Computed values

C8H10ClN3O (P-1) (at 0.5 GPa) was studied in r2SCAN+D4, where its theoretical E_g equals 2.98 eV.
NiFe5O8 (R-3m) was studied in r²SCAN, where its μ_0M_s equals 0.48 T and its spin polarization at the Fermi level equals -100 %.